Calculated properties

We ran DFT (r2SCAN) on CaThRh₄ in F4̄3m, #216 and found that its ε_1 at 633 nm is -13 and its absorptive part ε_2 of the complex permittivity for 633 nm light is 22.
We ran N12 on MoMnCo₆ in P6̄m2, #187 and found that its DOS within ~0.2 eV of E_F is 1.423 states/eV per atom, its electron spin polarization in an energy window around E_F is 41.81 % and its largest single-site spin moment (m_max) is 1.899 μ_B.
When Ti3Sn7O20 in Cmmm is calculated with DFT (r2SCAN), the 1D u_rms(Ti) at 0 K is 0.039 Å, the 1D u_rms(Sn) at 0 K is 0.030 Å and the 1D u_rms(O) at 0 K is 0.053 Å.
We ran r²SCAN+rVV10 on Ag₂MgSnTe₄ in I4̄2m, #121 and found that its root-mean-square displacement of silver along the c axis at 298 K is 0.206 Å, its root mean square atomic displacement (Ag, ⊥ c, 298 K) is 0.197 Å, its root-mean-square displacement of magnesium along the c axis at 298 K is 0.167 Å, its root mean square atomic displacement (Mg, ⊥ c, 298 K) is 0.151 Å, its root-mean-square displacement of tin along the c axis at 298 K is 0.128 Å and its root mean square atomic displacement (Sn, ⊥ c, 298 K) is 0.131 Å.